{"compound": "MnZrS3", "space_group": "P21/m", "method": "DFT (r2SCAN)", "rms displacement at 298 K (S, a) [Å]": 0.084, "rms displacement at 298 K (S, b) [Å]": 0.079, "rms displacement at 298 K (S, c) [Å]": 0.082}
{"compound": "TmCrO3", "space_group": "Pnma", "method": "r2SCAN+U", "rms displacement at 298 K (O, a) [Å]": 0.067, "rms displacement at 298 K (O, b) [Å]": 0.073, "rms displacement at 298 K (O, c) [Å]": 0.069}
{"compound": "monoclinic MgFeF5", "space_group": "P21/c", "method": "r2SCAN+U", "rms displacement at 298 K (Mg, a) [Å]": 0.084, "rms displacement at 298 K (Mg, b) [Å]": 0.084, "rms displacement at 298 K (Mg, c) [Å]": 0.106, "rms displacement at 298 K (Fe, a) [Å]": 0.075, "rms displacement at 298 K (Fe, b) [Å]": 0.072, "rms displacement at 298 K (Fe, c) [Å]": 0.076}
{"compound": "AgZn2AlO4", "space_group": "I-42m", "method": "DFT (r2SCAN)", "rms displacement at 298 K (O, c) [Å]": 0.097, "rms displacement at 298 K (O, perpendicular to c) [Å]": 0.088}
{"compound": "tetragonal Ag2ZnGeSe4", "space_group": "I-4", "method": "DFT (r2SCAN)", "rms displacement at 298 K (Ag, c) [Å]": 0.191, "rms displacement at 298 K (Ag, perpendicular to c) [Å]": 0.191, "rms displacement at 298 K (Zn, c) [Å]": 0.138, "rms displacement at 298 K (Zn, perpendicular to c) [Å]": 0.139, "rms displacement at 298 K (Ge, c) [Å]": 0.111, "rms displacement at 298 K (Ge, perpendicular to c) [Å]": 0.108}
{"compound": "monoclinic NbO2 (niobium dioxide)", "space_group": "C2/m", "method": "DFT (r2SCAN)", "rms displacement at 298 K (Nb, a) [Å]": 0.063, "rms displacement at 298 K (Nb, b) [Å]": 0.061, "rms displacement at 298 K (Nb, c) [Å]": 0.061, "rms displacement at 298 K (O, a) [Å]": 0.084, "rms displacement at 298 K (O, b) [Å]": 0.087, "rms displacement at 298 K (O, c) [Å]": 0.084}
{"compound": "MoTeO6", "space_group": "R-3", "method": "DFT (r2SCAN)", "rms displacement at 298 K (Mo, c) [Å]": 0.053, "rms displacement at 298 K (Mo, perpendicular to c) [Å]": 0.055, "rms displacement at 298 K (Te, c) [Å]": 0.053, "rms displacement at 298 K (Te, perpendicular to c) [Å]": 0.054, "rms displacement at 298 K (O, c) [Å]": 0.078, "rms displacement at 298 K (O, perpendicular to c) [Å]": 0.077}
{"compound": "La3B2N4", "space_group": "Immm", "method": "DFT (r2SCAN)", "rms displacement at 298 K (N, a) [Å]": 0.087, "rms displacement at 298 K (N, b) [Å]": 0.075, "rms displacement at 298 K (N, c) [Å]": 0.069}
{"compound": "trigonal YAgP2S6", "space_group": "P-31c", "method": "r2SCAN+rVV10", "rms displacement at 298 K (S, c) [Å]": 0.144, "rms displacement at 298 K (S, perpendicular to c) [Å]": 0.130}
{"compound": "hexagonal BaGeTeO6", "space_group": "P-6c2", "method": "DFT (r2SCAN)", "rms displacement at 298 K (O, c) [Å]": 0.093, "rms displacement at 298 K (O, perpendicular to c) [Å]": 0.085}
{"compound": "Bi2OF4", "space_group": "C2/c", "method": "r2SCAN+rVV10", "rms displacement at 298 K (Bi, a) [Å]": 0.087, "rms displacement at 298 K (Bi, b) [Å]": 0.091, "rms displacement at 298 K (Bi, c) [Å]": 0.091, "rms displacement at 298 K (O, a) [Å]": 0.092, "rms displacement at 298 K (O, b) [Å]": 0.093, "rms displacement at 298 K (O, c) [Å]": 0.086}
{"compound": "monoclinic NaSmCoWO6", "space_group": "P21", "method": "r2SCAN+U", "rms displacement at 298 K (Na, a) [Å]": 0.112, "rms displacement at 298 K (Na, b) [Å]": 0.120, "rms displacement at 298 K (Na, c) [Å]": 0.122, "rms displacement at 298 K (Sm, a) [Å]": 0.069, "rms displacement at 298 K (Sm, b) [Å]": 0.068, "rms displacement at 298 K (Sm, c) [Å]": 0.069}